Calculated properties

* BaYPd8B2 (#191): derived from r²SCAN, and from the RPA on the lowest face (on RPBE's orbitals, with r²SCAN's relaxation) ratio of shear modulus times atomic spacing to surface energy by the RPA 9.6